At the PBE+D3(BJ) level, In2TeSe (space group R3m, #160) shows a conventional cell volume (hexagonal axes) of 386.1 Å³ and a number of atoms in the cell of 12.